Calculated properties

formula; space group; theory; result
monoclinic ScTi3N5; #8; r2SCAN+rVV10; "unit cell volume 202.5 Å³; number of formula units Z 2"
rhombohedral NaRhCl6; #148; DFT-r2SCAN; "unit cell volume (hexagonal axes) 553.9 Å³; number of atoms in the cell 24; volume per atom 23.08 Å³"
NaCuTiS3; Pnma; DFT-r2SCAN; "unit cell volume 465.6 Å³; number of atoms in the cell 24"
Ba4NiAsO8; Cmmm; SevenNet-0 (machine-learned potential); unit cell volume (28 atoms) 441.2 Å³
orthorhombic InGa2As2Sb; #44; DFT-r2SCAN; "unit cell volume 318.4 Å³; number of formula units Z 2; volume per atom 26.53 Å³"
rhombohedral ordered Cd0.5Zn0.5S0.5Se0.5; #160; MS2; unit cell volume (hexagonal axes, 12 atoms) 286.5 Å³
tetragonal silver indium disulfide; -; revTPSS; unit cell volume (16 atoms) 395.7 Å³
ScCuIn2; I4/mmm; DFT-r2SCAN; "unit cell volume 310.4 Å³; number of atoms in the cell 16; volume per atom 19.40 Å³"
InAl3P3Bi; P3m1; PET-OMat-S (machine-learned potential); "unit cell volume 199.3 Å³; number of formula units Z 1"
orthorhombic MgCdSb2; #19; DFT-r2SCAN; "unit cell volume 464.2 Å³; number of formula units Z 4"
orthorhombic MgTaO3; #60; DFT-r2SCAN; unit cell volume (80 atoms) 880.8 Å³
Tl2SiS3; C2/m; PET-MAD-S 1.6 (machine-learned potential); "unit cell volume 652.7 Å³; number of atoms in the cell 24"